Task: estimate the PET-OMAD-S (machine-learned potential) result for AlNaSSe (R3m, rhombohedral).
Answer: unit cell volume (hexagonal axes) 231.0 Å³ and number of atoms in the cell 12

Q: What does HSE give for Ti4PdAu intermetallic (P4/mmm, tetragonal)?
A: The unit cell volume (Z = 1) is 98.43 Å³.

Q: What does TM give for Al2SnSe (aluminum tin selenide) (I-42d, tetragonal)?
A: The unit-cell volume (Z = 4) is 420.8 Å³.

Task: estimate the r²SCAN result for GeSnSTe (P4/mmm).
Answer: cell volume 105.3 Å³, number of formula units Z 1 and volume per atom 26.33 Å³

Q: What does GGA-PBEsol give for InGaN2 (R-3m)?
A: The unit-cell volume (hexagonal axes) is 131.5 Å³ and the number of formula units Z is 3.

Q: What does r²SCAN give for Na6HgCl8 (sodium mercury chloride) (Fm-3m, cubic)?
A: The unit cell volume is 1417 Å³ and the number of formula units Z is 4.

Task: estimate the r2SCAN+D4+SOC result for C14H9I (Pnma, orthorhombic).
Answer: unit cell volume 1076 Å³ and number of formula units Z 4

Q: What does r2SCAN+rVV10 give for columbite-type magnesium metaniobate?
A: The unit cell volume is 404.6 Å³ and the number of atoms in the cell is 36.

Task: estimate the WC result for Si3Sb4 (P-43m, cubic).
Answer: unit cell volume (Z = 1) 190.2 Å³ and volume per atom 27.17 Å³

Q: What does r²SCAN give for La2Ir4InGe3 (lanthanum iridium indium germanide) (P-4m2, tetragonal)?
A: The cell volume is 193.9 Å³ and the number of atoms in the cell is 10.

Task: estimate the r²SCAN result for 9R metallic lithium.
Answer: unit-cell volume (hexagonal axes) 188.9 Å³ and number of atoms in the cell 9

Task: estimate the GGA-PBEsol result for TaZnAl (P4/nmm).
Answer: unit cell volume (6 atoms) 97.08 Å³